According to r²SCAN+rVV10 with HSE06 band edges, a film of cubic MgAl2O4(100) on orthorhombic SrHfO3(010), coincidence cell 2 has a VBO (MgAl2O4 relative to SrHfO3) of -0.915 eV and a CBO (MgAl2O4 relative to SrHfO3) of 0.613 eV. According to DFT (r2SCAN), Mn3Ga2Cr12Se24 (manganese gallium chromium selenide) in #119 has an electron effective mass m_n* (density of states) of 0.38 m_0, an effective conduction band density of states (300 K) of 5.8e+18 cm⁻³, a splitting between the lowest CB and the next like-spin CB of 0.60 eV, an energy distance to the bottom of the conduction band of opposite spin of 0.13 eV, a hole effective mass m_h* of 3.3 m_0 and a m*_DOS,h of 2.6 m_0.